Simulation summary

## tetragonal MgGeP₂ in I4̄2d
HSE results
ΔE_f: -0.39 eV/atom

## tetragonal PbZn₄S₃Se₂ in I4mm
GGA-PBEsol results
ΔE_f: -0.44 eV/atom

## cubic RhSbSe in P2₁3, H interstitial
r²SCAN with HSE06 band edges results
donor level (+/0) above E_v: 1.14 eV
donor level (+/0) below E_c: 0.05 eV

## cubic MoMn₂Ga in Fm3̄m
WC results
remark: doubtful
calculated band gap E_g: 0.00 eV

## La2Mo2O9 in P1
r²SCAN results
remark: signs depend on the cell's orientation
11 component of the linear electro-optic tensor r: -6.98 pm/V
43 component of the linear electro-optic tensor r: -3.12 pm/V
31 component of the linear electro-optic tensor r: -2.59 pm/V
13 component of the linear electro-optic tensor r: 2.03 pm/V
22 component of the linear electro-optic tensor r: -1.81 pm/V
42 component of the linear electro-optic tensor r: 1.72 pm/V

## MgTiAu4 in P4/mmm
GGA-PBEsol results
incompressibility: 143 GPa

## Li4P2S6 in P-3m1, Cl on S's site, site 6i at 0.23 0.77 0.24
r²SCAN with HSE06 band edges results
E_ZPL (electron capture, initial charge +1): 1.94 eV
Franck-Condon shift d_FC for capture of an electron by a center of charge +1: 1.55 eV
average vibrational quantum for electron capture by a centre of charge +1: 32 meV
HR factor S, lower limit (e⁻ capture, charge state +1): 48.8
classical electron capture barrier for charge state +1: 0.02 eV

## triclinic C₁₄H₂₀CoCuN₄O₁₂ in P1̄, (1 0 0) facet, O termination above H and HO, from the bulk band edges
HSE results
surface electron affinity (EA): 3.69 eV

## high-temperature hexagonal BaAl₂O₄, p-type conduction
HSE06 with spin–orbit coupling results
Seebeck coefficient (1e+18 cm⁻³ doping, 900 K): 838 uV/K
Seebeck coefficient (1e+19 cm⁻³ doping, 900 K): 640 uV/K
Seebeck coefficient (1e+20 cm⁻³ doping, 900 K): 441 uV/K
Seebeck coefficient (1e+21 cm⁻³ doping, 900 K): 240 uV/K

## orthorhombic TiV₂Sb in Ama2
GGA-PBEsol results
minimum optical phonon frequency ω_min at the Γ point (imaginary modes negative): 94.00 cm⁻¹

## P4̄m2 HgCdTe₂(100) [zincblende (110)] on a Pmc2₁ ScAlN₂(100) [wurtzite (11-20)] substrate
r²SCAN+rVV10 results
interfacial work of separation: 0.70 J/m²
minimum distance across the interface d_min: 2.18 Å
interface dipole potential step ΔV: 1.63 eV

## rhombohedral SiAs₂Te₄ in R3̄m
r²SCAN with spin–orbit coupling results
remark: The undoped crystal's own electrons and holes change the coefficient by 10 μV/K or more up to 10²⁰ per cm³ at 300 K, up to 10²⁰ at 600 K and up to 10²¹ at 900 K, and the second set's often at heavier doping and lower temperature too. Those values, of which some even have their sign reversed, hang on the overlap, and on giving electrons and holes the same relaxation time. r2SCAN can close a real gap. HSE06 gives these bands a gap of 0.02 eV
S (undoped, 600 K): -4 uV/K
S (undoped, 900 K): -22 uV/K

## monoclinic Na₂ZnSiO₄ in Pc
r²SCAN results
electron Fröhlich coupling constant: 2.04
electron polaron binding energy E_p: 137 meV
conduction-band polaron mass: 0.64 m₀
average ħω_LO: 65 meV

## Ni2SbTe2 in P63/mmc
r²SCAN+rVV10 results
incompressibility: 54 GPa

## Mg3PdGa2Al3 in P-62m
r²SCAN results
Pd–Al nearest-neighbor distance: 2.59 Å
Ga–Al nearest-neighbor distance: 2.63 Å
Mg–Pd nearest-neighbor distance: 2.74 Å

## monoclinic CsAg₃Se₂ in C2/m, electrons in the conduction band
HSE06 with spin–orbit coupling results
Seebeck coefficient (1e+18 cm⁻³ doping, 300 K): -300 uV/K
Seebeck coefficient (1e+19 cm⁻³ doping, 300 K): -129 uV/K
Seebeck coefficient (1e+20 cm⁻³ doping, 300 K): -36 uV/K